Computed values

crystal & space group & system & functional & result \\
\hline
C9H10AgNO2 & P21 & - & r2SCAN+rVV10 & nearest neighbours (N–H) 1.02 Å; nearest neighbours (C–H) 1.08 Å; nearest neighbours (C–O) 1.25 Å; nearest neighbours (C–C) 1.39 Å; nearest neighbours (Ag–N) 2.13 Å \\
B$_{4}$P$_{3}$As & I$\bar{4}$2m & under uniaxial strain of -1% in the [001] direction & GW (G0W0 from HSE06) & calculated band gap 1.97 eV \\